First-principles data

formula, symmetry, theory, remark, magnetic moment per formula unit [μB]
ScIr₃B (scandium iridium boride), #221, DFT-r2SCAN, -, 0.00
Sc₅Se₄Te₄, #160, r2SCAN+rVV10, -, 0.00
intermetallic Co₃Ni₂Pd₂Cu₅, #129, DFT-r2SCAN, the magnetic order is undecided, 6.97
intermetallic TaPd₂Ni, #123, DFT-PBEsol, -, 0.25
LaLiS₄Si, #40, HSEsol, -, 0.00
thallium(I) hexafluoroantimonate, #5, DFT-r2SCAN, -, 0.00
PS₂Se₂V, #156, DFT (LDA), -, 0.41
intermetallic Co₈Rh₃, #12, BEEF-vdW, another spin order may be lower, 15.91
Er2TiRe2Si3, Cmcm, DFT-r2SCAN, 4f moments left out, 0.00
K₃NaCo₂F₈ (potassium sodium cobalt fluoride), #164, PBE+U, another spin order may be lower, 6.01
A15 niobium stannide, -, r2SCANh, -, 0.71
η-CFe₃W₃, -, DFT-PBE, -, 0.55
NbVBr6, Fm-3m, DFT (LDA), another spin order may be lower, 2.18
CrFePd8Au2, Fmmm, AM05, not the ground state, 7.19
NpO₂(NO₃)₂·3H₂O, #2, r2SCAN+rVV10, -, 1.0
YIn₄N₅ (yttrium indium nitride), #160, DFT-r2SCAN, -, 0.00